Calculated properties

Crystal; Space group; Functional; Result
Pt4S3Se3Te2; Pm; PBE+D3(BJ); "unit cell volume 246.9 Å³; number of formula units Z 1"
BaPt4Au; P-6m2; PET-OMat-S (machine-learned potential); "unit cell volume 121.7 Å³; number of atoms in the cell 6"
HfPt7; Fm-3m; GFN1-xTB (tight binding); unit cell volume (Z = 4) 585.1 Å³
dysprosium rhodium silicide DyRhSi; I41md; r2SCAN; "unit cell volume 234.7 Å³; number of formula units Z 4; volume per atom 19.56 Å³"